Calculated properties

At the r2SCAN+U level, Ga2V2O7 (C2/c) (at 600 K) shows a median free path (heat carriers) of 4.5 nm, a median speed (heat carriers) of 2.9 km/s and a median lifetime (heat carriers) of 1.4 ps. At the r2SCAN+U level, CoTiF6 (R-3) (at 600 K) shows a median free path (heat carriers) of 4.2 nm, a median speed (heat carriers) of 2.7 km/s and a median lifetime (heat carriers) of 1.5 ps. At the r²SCAN level, Sr2PtRuO6 (C2/m) (T = 300 K) shows a median free path (heat carriers) of 42 nm, a median speed (heat carriers) of 3.0 km/s and a median lifetime (heat carriers) of 12 ps. According to r²SCAN, GdF3 (Pnma) (at 300 K) has a median free path (heat carriers) of 19 nm, a median speed (heat carriers) of 2.7 km/s and a median lifetime (heat carriers) of 6.6 ps. At the r²SCAN level, Mn2CrGeS6 (R3) (T = 300 K) shows a median free path (heat carriers) of 31 nm, a median speed (heat carriers) of 2.9 km/s and a median lifetime (heat carriers) of 8.7 ps. At the r²SCAN level, antiperovskite Sc3InN (Pm-3m) (T = 600 K) shows a median free path (heat carriers) of 14 nm, a median speed (heat carriers) of 2.6 km/s and a median lifetime (heat carriers) of 5.9 ps. At the r²SCAN level, Ca3P4 (Fdd2) (T = 600 K) shows a median free path (heat carriers) of 14 nm, a median speed (heat carriers) of 3.4 km/s and a median lifetime (heat carriers) of 3.9 ps. At the r2SCAN+rVV10 level, CsAgNpS3 (Cmcm) (T = 300 K) shows a median free path (heat carriers) of 21 nm, a median speed (heat carriers) of 1.6 km/s and a median lifetime (heat carriers) of 15 ps. At the r²SCAN level, MnCr2Se4 (C2/m) (T = 300 K) shows a median free path (heat carriers) of 20 nm, a median speed (heat carriers) of 2.3 km/s and a median lifetime (heat carriers) of 8.9 ps. According to r²SCAN, Sr2Hf7O16 (R-3) (at 300 K) has a median free path (heat carriers) of 43 nm, a median speed (heat carriers) of 3.1 km/s and a median lifetime (heat carriers) of 13 ps. According to r²SCAN, Ta5N6 (P63/mcm) (T = 600 K) has a median free path (heat carriers) of 16 nm, a median speed (heat carriers) of 2.5 km/s and a median lifetime (heat carriers) of 7.4 ps. At the r²SCAN level, ZnAuF5 (P-1) (T = 300 K) shows a median free path (heat carriers) of 9.2 nm, a median speed (heat carriers) of 2.1 km/s and a median lifetime (heat carriers) of 4.8 ps.